Calculated properties

[r2SCAN+U] Rb2NaTi3F12 (space group P2_1/m): mean Bader charge (Rb) = 0.93 e, mean Bader charge (Na) = 0.92 e, mean Bader charge (Ti) = 2.20 e, mean Bader charge (F) = -0.78 e
[DFT (PBEsol)] Al8As3Sb5 (space group R3m), at 4 GPa: volume = 25.3 Å³/atom